[r²SCAN] FeVB₂ (Amm2, No. 38): total magnetic moment = 2.20 μB/formula unit
[r²SCAN] Nb2V4ZnAl (Pmmm): total magnetic moment = 0.00 μB/formula unit
[r²SCAN] NbPt3 (I4/mmm): total magnetic moment = 0.00 μB/formula unit
[GGA-PBEsol] Sn₂Cu₂Pr (P4/nmm, No. 129) (remark: other calculations of this phase find no net moment): total magnetic moment = 2.19 μB/formula unit